[r²SCAN] MgZn7O8 in P3m1, at 300 K: κL = 29 W/m·K, isotopically pure κph = 31 W/m·K, lattice thermal conductivity of a polycrystal with 100 nm grains = 13 W/m·K, lattice component of thermal diffusivity = 10 mm²/s, constant-volume heat capacity = 2.78 MJ/(m³ K), anharmonic phonon linewidth as a percentage of phonon frequency (weighted by heat capacity) = 0.90
[r²SCAN+rVV10] ordered W0.75Mo0.25S2 in No. 187, evaluated at temperature T = 600 K: κL = 58 W/m·K, isotopically pure κph = 66 W/m·K, lattice thermal conductivity of a polycrystal with 100 nm grains = 23 W/m·K, lattice component of thermal diffusivity = 27 mm²/s, constant-volume heat capacity = 2.19 MJ/(m³ K), anharmonic phonon linewidth as a percentage of phonon frequency (weighted by heat capacity) = 0.36
[r²SCAN+rVV10] SbAs2P in No. 6, evaluated at temperature T = 600 K (remark: metallic, and in good metals electrons carry most of the heat; the lattice part leaves out scattering by electrons, so may be too high): κL = 2.9 W/m·K, isotopically pure κph = 2.9 W/m·K, lattice thermal conductivity of a polycrystal with 100 nm grains = 2.4 W/m·K, lattice component of thermal diffusivity = 1.7 mm²/s, constant-volume heat capacity = 1.71 MJ/(m³ K), anharmonic phonon linewidth as a percentage of phonon frequency (weighted by heat capacity) = 2.2
[r²SCAN+rVV10] InSbS4 in No. 10, evaluated at temperature T = 600 K: a-axis lattice thermal conductivity = 4.8 W/m·K, phonon thermal conductivity along b = 5.4 W/m·K, κ_lat (c axis) = 0.93 W/m·K
[r²SCAN] IrSbS in No. 29, evaluated at temperature T = 300 K: a-axis lattice thermal conductivity = 22 W/m·K, phonon thermal conductivity along b = 19 W/m·K, κ_lat (c axis) = 22 W/m·K
[r²SCAN+U] MnAl2AsO8 in No. 65, evaluated at temperature T = 300 K: κL = 32 W/m·K, isotopically pure κph = 32 W/m·K, lattice thermal conductivity of a polycrystal with 100 nm grains = 17 W/m·K, lattice component of thermal diffusivity = 10 mm²/s, constant-volume heat capacity = 3.10 MJ/(m³ K), anharmonic phonon linewidth as a percentage of phonon frequency (weighted by heat capacity) = 0.81
[r²SCAN] Sr2PbF6 in Immm, at 300 K: a-axis lattice thermal conductivity = 3.3 W/m·K, phonon thermal conductivity along b = 2.5 W/m·K, κ_lat (c axis) = 2.5 W/m·K
[r²SCAN] SrSn(PO4)2 in No. 15, evaluated at temperature T = 300 K: κL = 2.9 W/m·K, isotopically pure κph = 2.9 W/m·K, lattice thermal conductivity of a polycrystal with 100 nm grains = 2.2 W/m·K, lattice component of thermal diffusivity = 1.4 mm²/s, constant-volume heat capacity = 2.06 MJ/(m³ K), anharmonic phonon linewidth as a percentage of phonon frequency (weighted by heat capacity) = 2.3
[r²SCAN] monoclinic SiP2O7, evaluated at temperature T = 300 K: κL = 7.6 W/m·K, isotopically pure κph = 7.6 W/m·K, lattice thermal conductivity of a polycrystal with 100 nm grains = 5.6 W/m·K, lattice component of thermal diffusivity = 3.5 mm²/s, constant-volume heat capacity = 2.15 MJ/(m³ K), anharmonic phonon linewidth as a percentage of phonon frequency (weighted by heat capacity) = 1.2
[r²SCAN] Na5Ho4Si4O16F in I-4, at 300 K: κL = 1.8 W/m·K, isotopically pure κph = 1.8 W/m·K, lattice thermal conductivity of a polycrystal with 100 nm grains = 1.6 W/m·K, lattice component of thermal diffusivity = 0.71 mm²/s, constant-volume heat capacity = 2.59 MJ/(m³ K)
[r²SCAN+rVV10] CaBi2O4 in C2/m, at 300 K: κL = 4.2 W/m·K, isotopically pure κph = 4.2 W/m·K, lattice thermal conductivity of a polycrystal with 100 nm grains = 3.1 W/m·K, lattice component of thermal diffusivity = 2.0 mm²/s, constant-volume heat capacity = 2.07 MJ/(m³ K), anharmonic phonon linewidth as a percentage of phonon frequency (weighted by heat capacity) = 3.2
[r²SCAN] MnV2Se2S2 in C2/m, at 600 K: κL = 1.9 W/m·K, isotopically pure κph = 1.9 W/m·K, lattice thermal conductivity of a polycrystal with 100 nm grains = 1.6 W/m·K, lattice component of thermal diffusivity = 0.88 mm²/s, constant-volume heat capacity = 2.19 MJ/(m³ K), anharmonic phonon linewidth as a percentage of phonon frequency (weighted by heat capacity) = 5.1
[r²SCAN] ThOS in No. 129, evaluated at temperature T = 300 K: a-axis lattice thermal conductivity = 12 W/m·K, phonon thermal conductivity along b = 12 W/m·K, κ_lat (c axis) = 6.8 W/m·K
[r²SCAN] Ba2MgReN4 in No. 11, evaluated at temperature T = 300 K (remark: metallic, and in good metals electrons carry most of the heat; the lattice part leaves out scattering by electrons, so may be too high): κL = 4.7 W/m·K, isotopically pure κph = 4.7 W/m·K, lattice thermal conductivity of a polycrystal with 100 nm grains = 2.8 W/m·K, lattice component of thermal diffusivity = 2.4 mm²/s, constant-volume heat capacity = 1.97 MJ/(m³ K), anharmonic phonon linewidth as a percentage of phonon frequency (weighted by heat capacity) = 1.8
[r²SCAN] SrAs2O6 in No. 162, evaluated at temperature T = 600 K: κL = 6.4 W/m·K, isotopically pure κph = 6.4 W/m·K, lattice thermal conductivity of a polycrystal with 100 nm grains = 5.2 W/m·K, lattice component of thermal diffusivity = 2.1 mm²/s, constant-volume heat capacity = 3.00 MJ/(m³ K), anharmonic phonon linewidth as a percentage of phonon frequency (weighted by heat capacity) = 2.2
[r²SCAN+U+rVV10] CsNiBr3 in No. 194, evaluated at temperature T = 300 K: κL = 1.1 W/m·K, isotopically pure κph = 1.1 W/m·K, lattice thermal conductivity of a polycrystal with 100 nm grains = 0.99 W/m·K, lattice component of thermal diffusivity = 0.82 mm²/s, constant-volume heat capacity = 1.35 MJ/(m³ K), anharmonic phonon linewidth as a percentage of phonon frequency (weighted by heat capacity) = 4.0
[r²SCAN+rVV10] Rb2Al2Sb3 in No. 12, evaluated at temperature T = 300 K (remark: metallic, and in good metals electrons carry most of the heat; the lattice part leaves out scattering by electrons, so may be too high): κL = 0.67 W/m·K, isotopically pure κph = 0.67 W/m·K, lattice thermal conductivity of a polycrystal with 100 nm grains = 0.57 W/m·K, lattice component of thermal diffusivity = 0.57 mm²/s, constant-volume heat capacity = 1.17 MJ/(m³ K), anharmonic phonon linewidth as a percentage of phonon frequency (weighted by heat capacity) = 4.0
[r²SCAN+rVV10] CdIn2Se4 in I-42m, at 300 K: a-axis lattice thermal conductivity = 4.8 W/m·K, phonon thermal conductivity along b = 4.8 W/m·K, κ_lat (c axis) = 3.3 W/m·K
[r²SCAN] SrPtWO6 in No. 149, evaluated at temperature T = 300 K: a-axis lattice thermal conductivity = 5.8 W/m·K, phonon thermal conductivity along b = 5.8 W/m·K, κ_lat (c axis) = 2.8 W/m·K
[r²SCAN+U] Bi2CoRuO8 in No. 65, evaluated at temperature T = 600 K: a-axis lattice thermal conductivity = 5.8 W/m·K, phonon thermal conductivity along b = 5.0 W/m·K, κ_lat (c axis) = 5.8 W/m·K
[r²SCAN+rVV10] Ba2Ca2SbAsO in No. 107, evaluated at temperature T = 600 K: a-axis lattice thermal conductivity = 1.9 W/m·K, phonon thermal conductivity along b = 1.9 W/m·K, κ_lat (c axis) = 0.89 W/m·K
[r²SCAN] Sr3FeN3 in No. 176, evaluated at temperature T = 300 K (remark: metallic, and in good metals electrons carry most of the heat; the lattice part leaves out scattering by electrons, so may be too high): a-axis lattice thermal conductivity = 3.8 W/m·K, phonon thermal conductivity along b = 3.8 W/m·K, κ_lat (c axis) = 6.7 W/m·K